DFT results

compound	symmetry	functional	remark	result
ZnMg2CdTe4	Pmm2	AM05	-	unit cell volume 260.3 Å³; number of formula units Z 1
NiCo	Imma	MACE-MPA-0 (machine-learned potential)	-	unit cell volume 175.4 Å³; number of atoms in the cell 16; volume per atom 10.96 Å³
A-type Y2O3	P-3m1	DFT-PBE	-	unit cell volume 68.81 Å³; number of formula units Z 1
PbCu2GeS2Se2	C2	MACE-MPA-0 (machine-learned potential)	-	unit cell volume (16 atoms) 364.0 Å³
La4O5Te	I-4m2	DFT-r2SCAN	-	unit cell volume 409.4 Å³; number of formula units Z 2
Nb2O3	C2/c	DFT-PBEsol	-	unit cell volume 222.1 Å³; number of atoms in the cell 20
CuCaSiH	P-6m2	DFT-r2SCAN	-	unit cell volume (Z = 1) 56.72 Å³; volume per atom 14.18 Å³
Ni3Pt	C2/m	DFT-PBEsol	-	unit cell volume 93.77 Å³; number of atoms in the cell 8; volume per atom 11.72 Å³
C18H10Cl2O2S2	P-1	rVV10	-	unit cell volume 372.3 Å³; number of atoms in the cell 34
NiFeMo	C2/m	DFT-r2SCAN	-	unit cell volume 150.0 Å³; number of atoms in the cell 12; volume per atom 12.50 Å³
Zn2WTi3	P4/mmm	HSE12s	-	unit cell volume 94.75 Å³; number of formula units Z 1; volume per atom 15.79 Å³
PbGeBr4	P2/m	r²SCAN+rVV10	-	unit cell volume 192.2 Å³; number of formula units Z 1
Li2CaOS	P4/mmm	HSE12s	-	unit cell volume (5 atoms) 71.85 Å³
zinc-blende SiGe	F-43m	DFT (LDA)	-	unit cell volume 166.2 Å³; number of formula units Z 4; volume per atom 20.78 Å³
YRbCs2F6	Fm-3m	DFT-r2SCAN	-	unit cell volume (Z = 4) 899.2 Å³
AlIn3As4	Pm	DFT-r2SCAN	-	unit cell volume (8 atoms) 215.5 Å³; volume per atom 26.94 Å³
Zr3Ta6C8	P-31m	DFT-r2SCAN	-	unit cell volume (Z = 1) 209.9 Å³; volume per atom 12.35 Å³
Sr4N2IF	R-3m	DFT-r2SCAN	-	unit cell volume (hexagonal axes) 546.5 Å³; number of atoms in the cell 24
AlGaO3	Cm	MACE-MPA-0+D3(BJ) (machine-learned potential)	-	unit cell volume (Z = 4) 201.8 Å³
IrMnSrO6	P312	r²SCAN+U	-	unit cell volume 120.0 Å³; number of atoms in the cell 9; volume per atom 13.33 Å³
Mo3VN4	P-3m1	MACE-MPA-0 (machine-learned potential)	-	unit cell volume (8 atoms) 77.81 Å³
BiCo2Mn	Immm	HSE12s	doubtful: this method may have relaxed the cell to another structure than the given one	unit cell volume (8 atoms) 146.2 Å³
Zr7Li2S9	P-6m2	DFT-r2SCAN	-	unit cell volume (Z = 1) 319.5 Å³
cubic ZnS	-	MS-PBEl	-	unit cell volume 161.4 Å³; number of formula units Z 4; volume per atom 20.18 Å³